{"compound": "La2RuP", "space_group": "Amm2, orthorhombic", "method": "HSE", "electronic density of states near the Fermi level (within about 0.2 eV) [states/eV per atom]": 0.492, "mean magnitude of the group velocity on the Fermi surface [10⁵ m/s]": 3.987}
{"compound": "CrCoF6", "space_group": "R-3, rhombohedral", "method": "r²SCAN", "volume [Å³/atom]": 11.6}
{"compound": "Pd3Te2 (01-12) surface", "space_group": "R32, rhombohedral", "system": "slab: large", "method": "r²SCAN", "DFT-r2SCAN adsorption energy of atomic hydrogen [eV]": 0.07}
{"compound": "beta-Y2Si2O7", "space_group": "C2/m", "system": "at 600 K", "method": "r²SCAN", "median mean free path of heat carriers [nm]": 12, "median v_g of heat-carrying phonons [km/s]": 3.5, "median τ_ph (heat carriers) [ps]": 3.0}
{"compound": "alpha-AgGaO2", "space_group": "R-3m, rhombohedral", "system": "point defect V(Ga), equilibrated with the crystal's decomposition phases", "method": "r2SCAN with HSE06 band edges", "defect formation energy with E_F halfway between the VBM and CBM [eV]": 4.84}
{"compound": "PtNi2", "system": "(001) film, about 11 Å thick", "method": "r²SCAN", "electronic density of states near the Fermi level (within about 0.2 eV) [states/eV per atom]": 1.077, "spin polarization near the Fermi level [%]": -77.92, "highest spin magnetic moment among all atomic sites [μ_B]": 0.954}
{"compound": "BaAu2GeSe2S2", "space_group": "C2", "method": "r2SCAN+rVV10 and r2SCAN", "remark": "signs depend on the cell's orientation", "e34 [C/m²]": 0.02, "e36 [C/m²]": 0.13}
{"compound": "MgPb3S2Se2", "space_group": "R-3m, rhombohedral", "method": "TM", "computed lowest direct bandgap [eV]": 0.734}